First-principles data

Task: estimate the DFT-PBEsol result for Cu3Co (Pmm2).
Answer: unit-cell volume 44.46 Å³ and number of formula units Z 1

Q: What does MACE-MPA-0 (machine-learned potential) give for Pb₄SnTe₅ (C2/m)?
A: The unit-cell volume (20 atoms) is 697.7 Å³.

Q: What does MS2 give for Na₂Zn₃(SeO₃)₄ (C2/c)?
A: The unit-cell volume (Z = 4) is 1200 Å³ and the volume per atom is 14.28 Å³.

Task: estimate the DFT-PBEsol result for Sn2GeSi (I-42d).
Answer: unit-cell volume 444.0 Å³ and number of atoms in the cell 16

Task: estimate the DFT-r2SCAN result for LaMgAgSn2 (I-4m2).
Answer: unit-cell volume (Z = 2) 255.5 Å³

Task: estimate the rVV10 result for SnMoS₂Se₂ (C2/m).
Answer: unit-cell volume (12 atoms) 281.5 Å³ and volume per atom 23.46 Å³

Q: What does PBEsol, at 300 K with vibrations, on the crystal relaxed again in that give for Be3Mn4Si3O12S (P-43n)?
A: The unit-cell volume (46 atoms) is 559.8 Å³.

Q: What does optB86b-vdW give for InAlPAs (P3m1)?
A: The unit-cell volume is 97.89 Å³, the number of formula units Z is 1 and the volume per atom is 24.47 Å³.

Task: estimate the DFT-r2SCAN result for Nb₄Ag (Fmmm).
Answer: unit-cell volume 355.6 Å³ and number of formula units Z 4

Task: estimate the rev-vdW-DF2 result for lithium nitrate (R3̄c).
Answer: unit-cell volume (hexagonal axes, 30 atoms) 287.4 Å³

Q: What does DFT-r2SCAN give for YNiGa₂ (Cmcm)?
A: The unit-cell volume (16 atoms) is 273.7 Å³.

Q: What does DFT-r2SCAN give for CoZn₂Si (P6₃/mmc)?
A: The unit-cell volume (Z = 2) is 103.4 Å³.